Simulation summary

formula, symmetry, system, method, remark, maximum zone-center phonon frequency (no LO-TO splitting) [cm-1]
Ni3ZrSr2Sb4, P-4m2, -, MACE-MPA-0 (machine-learned potential), without LO-TO splitting, 182
ordered Mg0.6Zn0.4O, R-3m, -, HSE06, without LO-TO splitting, 675
Ag2HgBr2I2, P1, -, PBEsol, without LO-TO splitting, 147
AgCa2Sb, Fm-3m, -, LDA, without LO-TO splitting, 185
MgAs2Te4, R-3m, -, r2SCAN+rVV10, without LO-TO splitting, 240
RuYbS3, Pnma, -, SevenNet-0 (machine-learned potential), doubtful: it relaxed to a cell whose proportions differ from the given one's by over 8%; without LO-TO splitting, 375
Li2CdGeO4, Pmn21, -, r2SCAN, without LO-TO splitting, 773
HfSe2O6, P21/c, -, r2SCAN, without LO-TO splitting, 937
BiAuOS, Cmme, -, MACE-MPA-0 (machine-learned potential), without LO-TO splitting, 404
IrMoTa2, P4/mmm, using the Ta2MoCo cell parameters, PET-OMat-S (machine-learned potential), without LO-TO splitting, 255
La11Y5O24, C2, -, r2SCAN, without LO-TO splitting, 540
Pd2ZrMg, P63/mmc, -, HSE03, without LO-TO splitting, 313
Mn4Mg4Si3Ge, I4mm, uniaxially strained by +0.5% along [110], r2SCAN, "not the ground state; doubtful: the cells may be in different spin or electronic states, so their differences needn't come from the stated change; without LO-TO splitting", 345
In2NP, P3m1, at 1.5 GPa, BEEF-vdW, without LO-TO splitting, 509
Zn2SnGeAs4, I-4, -, r2SCAN, without LO-TO splitting, 257
Ga7S10, R32, -, r2SCAN, without LO-TO splitting, 411